Calculated properties

Compound, Space group, System, Method, Remark, Result
La₃TaO₇, #2, -, DFT (r2SCAN), -, modulus of rigidity (G) 69.3 GPa; modulus of elasticity in tension 180 GPa; Poisson's ratio σ 0.30; volumetric mass density 7.02 g cm⁻³; inverse volume compressibility 145 GPa; universal anisotropy index (5G_V/GR + KV/KR − 6) 0.23
USn2Se4, Pbam, -, r²SCAN+rVV10, -, m(U) 2.00 μ_B
Dy₅C₂Br₉, #14, -, r²SCAN+rVV10, 4f levels left out, hull distance 0.0 meV atom⁻¹; volumetric mass density 5.79 g cm⁻³
Ni4SnAs3, Imm2, -, DFT (r2SCAN), -, N_3d(EF) of Ni in states/(eV·Ni atom) 0.42; N_5s(EF) of Sn in states/(eV·Sn atom) 0.080; N_5p(EF) of Sn in states/(eV·Sn atom) 0.24; N_4s(EF) of As in states/(eV·As atom) 0.055; N_4p(EF) of As in states/(eV·As atom) 0.32
glassy 74SiO₂–16GeO₂–10SrO (mol%), -, -, DFT (r2SCAN), a learned potential made the glass, zero-frequency dielectric constant 5.340
Y₄Fe₄B₃C, #107, -, DFT (PBEsol), doubtful: it relaxed to a cell whose proportions differ from the given one's by over 8%, density of states N(E) averaged over approximately EF ± 0.4 eV 0.950 states/eV per atom; spin polarization near the Fermi level -16.22 %; G_VRH 48.37 GPa; polycrystalline Young's modulus (Hill) 119.2 GPa; highest zone-center phonon frequency of the computed cell 596.1 1/cm; maximum local spin moment 0.525 μ_B
MgSb₄Se₇, #12, negative charge carriers (e⁻), r²SCAN + SOC, "The undoped crystal's own electrons and holes change the coefficient by 10 μV/K or more up to 10¹⁸ per cm³ at 600 K and up to 10¹⁹ at 900 K, and the second set's often at heavier doping and lower temperature too. Those values hang on the gap, and on giving electrons and holes the same relaxation time. r2SCAN usually makes a gap too narrow. HSE06 gives these bands a gap of 0.57 eV", highest power factor normalised by the relaxation time at 300 K with a Seebeck coefficient of magnitude no less than 100 microvolts per K 2.5 ×10¹⁰ W/(m K² s); highest power factor normalised by the relaxation time at 900 K with a Seebeck coefficient of magnitude no less than 100 microvolts per K 27 ×10¹⁰ W/(m K² s)
Na₂SO₃, #147, -, DFT (r2SCAN), -, vibrational frequency with the highest IR intensity 948 1/cm; intensity of the strongest infrared line 1335 km/mol; sum of IR intensities 2152 km/mol; frequency of the highest polar LO mode 1040 1/cm
MnPd₈Te₂, #12, -, DFT (r2SCAN), -, elastic stiffness constant C46 -8.2 GPa
CuMn₂F₉, #164, -, r²SCAN+U, -, magnetic moment 0.50 μ_B/atom
Ir2Te3, Pbcn, -, DFT (r2SCAN), -, volumetric mass density 11.33 g cm⁻³; cohesive energy 4.47 eV atom⁻¹; electronic DOS g(EF) 0.07 per eV per atom
MgIrZnSi, P63mc, -, DFT (r2SCAN), -, mean atomic volume 15.5 Å³ per atom